Computed values

VRh (Cmmm) | r2SCAN | states at the Fermi level: 0.50 per eV per atom
Ba4Ta2O9 (P63/m) | r2SCAN | formation energy: -3.2 eV/atom
KC8 (Fddd, No. 70) | r2SCAN | interband ε2 (0.5 eV): 15 | interband ε2 (0.75 eV): 3.5 | interband ε2 (1 eV): 1.5 | interband ε2 (1.25 eV): 0.85 | interband ε2 (1.5 eV): 0.45 | interband ε2 (2 eV): 0.24
Sc5Mg4Rh (P4/mmm, No. 123) | r2SCAN | hydrostatic bulk modulus: 53.6 GPa
Cu2Al (P-3m1), (10-10) surface, 10.7 Å film | r2SCAN | theoretical band gap: 0.0 eV
Rb3HoSb2Te6 (C2/m) | r²SCAN+rVV10 (remark: 4f levels left out) | energy above hull: 1 meV/atom | density: 5.38 g/cm³ | formation energy with spin-orbit coupling: -0.937 eV/atom
ordered In0.4Al0.6P0.2As0.8 (I-4m2, No. 119), at 8 GPa | CAM-B3LYP | theoretical band gap: 4.5 eV
NbCu2 (P6/mmm, No. 191) | r2SCAN | volume: 14 Å³/atom
Zr4Ti7MnV4 (I4mm, No. 107) | MACE-MPA-0 (machine-learned potential) | bulk modulus: 101 GPa
Ti3Ir2CuGaAl2 (Amm2) | r2SCAN | nearest neighbours (Cu–Al): 2.47 Å | nearest neighbours (Cu–Ga): 2.48 Å | nearest neighbours (Ir–Al): 2.61 Å | nearest neighbours (Ti–Ir): 2.67 Å
MgCo3Al8O16 (P-4m2, No. 115), neutral V_O, O-rich | r²SCAN+U | formation energy: 6.7 eV
V0.25Ti0.75N (Fm-3m, No. 225), disordered solid solution | r2SCAN | mean nearest neighbour distances (V–N): 2.11 Å | mean nearest neighbour distances (Ti–N): 2.11 Å